When tetragonal BaCu2As2 [No. 139] is calculated with r2SCAN, the r2SCAN electron-phonon resistivity at room temperature in the lowest-resistivity direction is 40.92 uOhm cm.